Calculated properties

Formula & Symmetry & Method & Result \\
\hline
MgLa$_2$CoCu & No. 123 & mBEEF & unit cell volume 127.7 Å³; number of atoms in the cell 5 \\
ThCl$_2$F$_2$ & No. 71 & r2SCAN+rVV10 & unit cell volume (Z = 8) 861.6 Å³ \\
Sc$_7$Al$_9$O$_{24}$ & No. 8 & r²SCAN & unit cell volume (Z = 2) 736.0 Å³ \\
BiScO$_3$ (bismuth scandate) & No. 221 & r²SCAN & unit cell volume (Z = 1) 66.30 Å³; volume per atom 13.26 Å³ \\
Ge$_3$N$_4$ (germanium nitride) & No. 159 & r²SCAN & unit cell volume (Z = 4) 349.4 Å³; volume per atom 12.48 Å³ \\
Ra$_2$SrTeO$_6$ & No. 87 & PBEsol & unit cell volume 323.2 Å³; number of atoms in the cell 20 \\
CuCl2 & P21/c & r2SCAN+rVV10 & unit cell volume (6 atoms) 123.2 Å³ \\
HfNb$_2$N$_3$ & No. 187 & HSE12s & unit cell volume (Z = 2) 128.7 Å³; volume per atom 10.72 Å³ \\
LiCuCdGeSe$_2$S$_2$ & No. 31 & r2SCAN+rVV10 & unit cell volume 352.6 Å³; number of atoms in the cell 16; volume per atom 22.04 Å³ \\
Au$_3$Ag$_3$In$_2$ & No. 187 & PET-OMat-S (machine-learned potential) & unit cell volume 151.2 Å³; number of atoms in the cell 8 \\
HfCuSi$_2$ & No. 129 & r²SCAN & unit cell volume (8 atoms) 120.4 Å³; volume per atom 15.05 Å³ \\
Zr$_3$B$_4$Bi$_2$ & No. 164 & r2SCAN+rVV10 & unit cell volume (9 atoms) 145.1 Å³ \\